First-principles data

Task: estimate the r2SCAN result for KCdZn$_2$(BO$_3$)$_2$F in P$\bar{3}$1c.
Answer: K-site V$_{zz}$ -1.69 ×10²¹ V/m², EFG asymmetry parameter η at the K site 0.00, magnitude of the K quadrupole coupling constant 2.47 MHz, highest ν$_{NQR}$(K) 1.23 MHz, Cd-site V$_{zz}$ -4.68 ×10²¹ V/m² and EFG asymmetry parameter η at the Cd site 0.00

Task: estimate the r2SCAN result for NiSnTe in Pca2$_1$.
Answer: Te-site V$_{zz}$ -5.61 ×10²¹ V/m² and EFG asymmetry parameter η at the Te site 0.41